First-principles data

| compound | symmetry | functional | result |
|---|---|---|---|
| Ca₃Ga₅Si₅Sr₂ | P6̄m2, #187 | r²SCAN | shortest Ga–Si distance 2.39 Å; shortest Ca–Ga distance 3.06 Å; shortest Sr–Si distance 3.25 Å |
| F₈Na₃Nb | C2/c, #15 | r²SCAN | shortest Nb–F distance 1.99 Å; shortest Na–F distance 2.22 Å |
| Ba₃Cs₂I₈ | C2/m, #12 | r2SCAN+rVV10 | shortest Ba–I distance 3.40 Å; shortest Cs–I distance 3.78 Å |
| Se₃SnSr₂ | P3̄m1, #164 | r2SCAN+rVV10 | shortest Sn–Se distance 3.06 Å; shortest Sr–Se distance 3.10 Å |
| Br₇IV₃ | Cm, #8 | r2SCAN+U+rVV10 | shortest V–Br distance 2.51 Å; shortest V–I distance 2.79 Å |
| MnSe₃SnZr | Cmcm, #63 | r2SCAN+rVV10 | shortest Mn–Se distance 2.51 Å; shortest Zr–Se distance 2.74 Å; shortest Mn–Sn distance 2.95 Å |
| Cu4Au3Zn2 | P-1 | r²SCAN | shortest Cu–Zn distance 2.60 Å; shortest Au–Zn distance 2.63 Å |
| O₁₂ScSr₄V₃ | I4/mmm, #139 | r2SCAN+U | shortest V–O distance 1.83 Å; shortest Sc–O distance 2.05 Å; shortest Sr–O distance 2.74 Å |
| Cl₆KNpSn | P3̄1c, #163 | r2SCAN+rVV10 | shortest Np–Cl distance 2.75 Å; shortest Sn–Cl distance 2.83 Å; shortest K–Cl distance 3.10 Å |
| C₂N₄SrZn | Cmcm, #63 | r²SCAN | shortest C–N distance 1.20 Å; shortest Zn–N distance 2.01 Å; shortest Sr–N distance 2.53 Å |
| SrCa3Mg | Pm-3m | r²SCAN | shortest Ca–Mg distance 3.57 Å; Ca–Ca nearest-neighbor distance 3.77 Å; shortest Sr–Ca distance 3.84 Å |
| As₃Ba₂ | P2₁/c, #14 | r2SCAN+rVV10 | As–As nearest-neighbor distance 2.48 Å; shortest Ba–As distance 3.23 Å |
| AlAu₆Cu | I4/mmm, #139 | r²SCAN | shortest Au–Al distance 2.69 Å; shortest Cu–Au distance 2.69 Å; Au–Au nearest-neighbor distance 2.90 Å |
| LiCuNiF6 | P42nm | r2SCAN+U | shortest Cu–F distance 1.90 Å; shortest Ni–F distance 1.98 Å; shortest Li–F distance 1.99 Å |
| LaMgY | I4mm, #107 | r²SCAN | shortest Y–Mg distance 3.31 Å; shortest La–Mg distance 3.48 Å |
| Nb3Rh | Pm-3n | r²SCAN | Nb–Nb nearest-neighbor distance 2.57 Å; shortest Nb–Rh distance 2.88 Å |